Simulation summary

r2SCAN+rVV10 predicts that the 121Sb Mössbauer spectrum of NaSr3Sb2H in Immm has an isomer shift at Sb nuclei (InSb standard) of 1.57 mm/s, a Sb quadrupole coupling constant of -2.18 mm/s, a principal EFG component V_zz at the Sb site of 4.97 ×10²¹ V/m² and an EFG asymmetry parameter η at the Sb site of 0.56.